Computed values

B2 Nb2 Ru5 V1 (P4/mbm, #127) by r2SCAN meta-GGA => convex hull distance ΔE_hull 0.0 meV/atom, cohesive energy 6.69 eV atom⁻¹, DOS(EF) 0.23 per eV per atom, Sommerfeld parameter γ from the bare DOS at EF 5.3 mJ/(mol K²), calculated density 9.96 g/cm3